Task: estimate the r2SCAN+rVV10 result for BeAl$_2$Te$_4$ (I$\bar{4}$2m, tetragonal).
Answer: cell volume 403.3 Å³ and number of atoms in the cell 14

Task: estimate the PBEsol result for MgAgAlSe$_3$ (Cm, monoclinic).
Answer: volume of the conventional unit cell (12 atoms) 298.2 Å³

Task: estimate the r2SCAN result for Cu$_2$CoMnS$_4$ (P$\bar{4}$2$_1$m, tetragonal).
Answer: conventional cell volume 289.6 Å³ and number of atoms in the cell 16

Q: What does r2SCAN+rVV10 give for Sc$_6$S$_7$ (P$\bar{3}$, trigonal)?
A: The unit cell volume (Z = 6) is 1474 Å³ and the volume per atom is 18.90 Å³.

Task: estimate the r2SCAN result for MnFe3Pt5 (Cm).
Answer: cell volume V 258.8 Å³, number of atoms in the cell 18 and volume per atom 14.38 Å³

Q: What does PBEsol give for MgCo$_2$AsP (Cm, monoclinic) (remark: doubtful: it relaxed to a cell whose proportions differ from the given one's by over 8%)?
A: The volume of the unit cell is 411.2 Å³ and the number of atoms in the cell is 30.

Q: What does r2SCAN+D4 give for Cd4S3Se (P3m1)?
A: The cell volume V is 414.8 Å³ and the number of atoms in the cell is 16.

Q: What does r2SCAN give for CsZnAmSe$_2$S (Cmcm, orthorhombic)?
A: The unit cell volume (Z = 4) is 722.4 Å³.